compound & space group & system & method & result & experimental value \\
\hline
orthorhombic Nb$_{2}$AsP(010) surface & Imm2 & t$_{film}$ = 5.1 Å & GGA-PBEsol & mean NN distance 2.497 angstrom; distance between the top and bottom atomic planes of the slab 3.402 angstrom; shortest interatomic contact 2.443 angstrom & - \\
triclinic SrHf$_{3}$O$_{4}$N$_{2}$ & P1 & - & r²SCAN & computed E$_{gap}$ 4.03 eV & - \\
trigonal TiAsCl & P3m1 & nanosheet, 2-layer slab & r2SCAN+rVV10 & cleavage energy E$_{cl}$ 0.32 J/m² & - \\
tetragonal CdHgSe$_{2}$ & P$\bar{4}$m2 & - & GGA-PBEsol & elastic constant C$_{44}$ 21.89 GPa; ν (Hill average) 0.370; polycrystalline P-wave velocity 3.234 km s⁻¹; polycrystalline transverse sound velocity 1.467 km s⁻¹; Debye temperature Θ$_{D}$ from the average sound velocity 161.0 K & - \\
trigonal InAl$_{2}$N$_{3}$ & P3m1 & biaxially strained by -3% in the (0001) plane & GGA-PBEsol & polycrystalline transverse sound velocity 4.094 km s⁻¹; Debye temperature Θ$_{D}$ from the average sound velocity 604.7 K & - \\
KTaO3 & Pm-3m & - & GGA-PBEsol & Debye temperature Θ$_{D}$ from the average sound velocity 606.8 K & Debye temperature = 594 K (cubic perovskite, from elastic constants, low-temperature limit) \\
tetragonal CdZnSi$_{2}$Sb$_{4}$ & I$\bar{4}$ & - & r2SCAN+rVV10, averaged at 300 K & direction-averaged hole mass 0.30 m_e & - \\
monoclinic Tl$_{2}$Cu$_{2}$Sn$_{3}$Se$_{8}$ & C2/m & temperature: 300 & Boltzmann equation in PET-MAD, on a structure that the potential relaxed and DFT didn't & relative weight of the Wigner coherence term in κ$_{lat}$ at room temperature (BTE with an ML interatomic potential) 20 %; fraction of the scattering of heat-carrying phonons arising from four-phonon (4ph) processes at room temperature in a Boltzmann transport calculation with a machine learning interatomic potential (MLIP) 12 %; MLIP-BTE mean free path Λ$_{50}$ at 50% thermal conductivity accumulation at room temperature 7.4 nm & - \\
rhombohedral LiCr$_{2}$WO$_{6}$ & R3 & - & r²SCAN & calculated density 6.46 g/cm^3; E$_{compound}$ − E$_{competing}$ phases 87 meV per atom; cohesive energy 5.65 eV/atom & - \\
hexagonal tungsten trioxide & P6/mmm & - & GGA-PBE & ΔE$_{f}$ -2.13 eV/atom & WO3 (P21/c): formation enthalpy = -201.45 kcal/mol (298 K, yellow form) \\
cubic YIn$_{3}$N$_{4}$ & Pm$\bar{3}$m & C$_{N}$ (next to 6 In), doped with 6.25% carbon & GGA-PBE & electronic DOS in a window of about ±0.4 eV centered on the Fermi energy 0.188 states/eV per atom & - \\
monoclinic KFeCr$_{2}$O$_{8}$ & C2/m & - & r2SCAN+U & volume expansion upon K insertion 8.2 %; average K intercalation voltage 2.95 V; mean binding energy of potassium atoms occupying interstitial voids 2.95 eV/atom; number of K atoms inserted per formula unit 1; E$_{hull}$ of the K-filled phase (that phase excluded from the hull) 59 meV per atom & - \\
monoclinic LiSr$_{2}$Fe$_{2}$N$_{3}$ & C2/c & - & GGA-PBE & ΔE$_{f}$ -0.57 eV/atom & - \\
tetragonal Mo$_{2}$Al$_{3}$ & I4/mmm & - & GGA-PBE & mean atomic volume 15.6 A^3/atom & - \\
tetragonal scheelite bismuth vanadate & I4$_{1}$/a & - & r²SCAN & calculated density 7.06 g/cm^3; E$_{compound}$ − E$_{competing}$ phases -62 meV per atom; cohesive energy 5.17 eV/atom & BiVO4 (pucherite, Pbcn): density = 6.63 g/cm³ (calculated from unit cell, X-ray) \\
titanium disilicide & - & (001)-oriented slab, film thickness ~8 Å & GGA-PBEsol & electronic DOS in a window of about ±0.2 eV centered on the Fermi energy 0.778 states/eV per atom & - \\